Simulation summary

* Co7Al12 [P-1]: DFT (r2SCAN) net moment 0.00 μB per atom
* La3MgN [Pm-3m]: r2SCAN+rVV10 shear modulus 36.7 GPa, Young's modulus 91.3 GPa, Poisson ratio 0.24, density 5.49 g/cm³, hydrostatic bulk modulus 59.6 GPa, universal anisotropy index 0.02
* Ca2Ag2Zn3 [C2/m]: DFT (r2SCAN) computed band gap 0.00 eV
* InIrO4 [P2/c]: DFT (r2SCAN) energy of formation -1.17 eV per atom
* K2PtAs2 [Cmcm], on the lattice of K2PtP2: optPBE-vdW lowest optical phonon at the zone centre (negative if imaginary) 14.76 cm⁻¹
* NH4NaPO3F·H2O [Pc]: r2SCAN+rVV10 electron mass within layers 0.52 m_e, electron density of states mass 0.52 m_e, effective density of conduction states at 300 K 9.4e+18 per cm³, distance to the next conduction band 1.73 eV, hole mass 24 m_e, hole mass within layers 21 m_e
* P63mc GaN(10-10) on R-3m NaRhO2(0001): r2SCAN+rVV10 work of separation 1.10 J/m², shortest distance across 2.52 Å, interface dipole 1.68 eV
* Cu3TaTe4 [P-43m], tantalum-on-copper antisite defect (TaCu): r2SCAN+rVV10 with HSE06 band edges transition level above valence band (+2/+1) 0.09 eV, transition level below conduction band (+2/+1) 1.62 eV, transition level above valence band (+1/0) 0.79 eV, transition level below conduction band (+1/0) 0.93 eV, transition level above valence band (0/-1) 1.40 eV, transition level below conduction band (0/-1) 0.32 eV
* zinc-blende SiGe [F-43m], C on Si's site next to a vacancy of Si, an ordered alloy: DFT (r2SCAN) (remark: C_Si–v_Si(-2) can rearrange into a lower defect; C_Si–v_Si(-3) can rearrange into a lower defect; C_Si–v_Si can rearrange into a lower defect; at or just beyond a band edge in HSE06) transition level above valence band (-2/-3) 0.93 eV
* (31-1)-oriented Cd2Ge2Sb3P surface [C2]: r2SCAN+rVV10 surface energy 0.58 J/m²
* C12H14Cl4N4O2Pt [P-1]: r2SCAN shifted to the HSE06 gap+SOC refractive index at 589 nm (at 28° from b) 1.77, refractive index at 589 nm (at 28° from a) 2.00, refractive index at 589 nm (at 9° from c) 2.15
* Sr5Bi2O2 [P4/mmm]: r2SCAN+rVV10 field gradient Vzz (O) -1.60 ×10²¹ V/m², field gradient's asymmetry (O) 0.00, quadrupole coupling size (O) 0.990 MHz, highest NQR line (O) 0.297 MHz
* ZrAu [Pmma]: DFT (PBEsol) electron-phonon coupling constant λ 0.659, electrons' mean free path at 300 K 2.826 nm
* CsCdTlCl6 [P312]: hybrid DFT (HSE06) computed smallest direct gap 3.780 eV
* ZrCo4Al [F-43m]: r2SCAN+SOC orbital moments (spins along a, Zr) -0.013 μB, orbital moments (spins along a, Co) 0.073 μB
* Mn2(SO4)3 [P2_1/c]: r2SCAN+U elastic constant (C11) 86.8 GPa, elastic constant (C12) 46.6 GPa, elastic constant (C13) 26.2 GPa, elastic constant (C22) 137 GPa, elastic constant (C23) 41.4 GPa, elastic constant (C33) 101 GPa